Computed values

Within PET-OMat-S+D3(BJ) (machine-learned potential), AgTaS3 (space group No. 62) is found to have a unit cell volume (20 atoms) of 429.9 Å³ and a volume per atom of 21.50 Å³.